Sc3In2AlN6 (P2/m)
functional: PBEsol
lowest optical phonon frequency at Γ (imaginary shown as negative): 119.6 cm^-1
linear CTE α_avg (300 K): 9.502 ppm/K
mean Gruneisen parameter ⟨γ⟩ (300 K): 1.984
constant-pressure heat capacity (Cp) at room temperature: 240.6 J/(mol K)
S(298.15 K): 224.4 J/(mol K)